Computed values

We ran r²SCAN+rVV10 on Cu<sub>6</sub>ZnCdSn<sub>4</sub>O<sub>12</sub> (space group I4mm, No. 107) and found that its unit cell volume is 686.3 Å³ and its number of formula units Z is 2. When LiPO3 (space group R-3c) is calculated with MACE-MPA-0 (machine-learned potential), the volume of the conventional unit cell (hexagonal axes) is 336.4 Å³, the number of atoms in the cell is 30 and the volume per atom is 11.21 Å³. When Ba3CaMg (space group Cmcm) is calculated with r²SCAN+SOC, the volume of the unit cell (Z = 4) is 1033 Å³. When Pb<sub>2</sub>HfReO<sub>6</sub> (space group C2/m, No. 12) is calculated with DFT-r2SCAN, the volume of the conventional unit cell (Z = 2) is 267.4 Å³.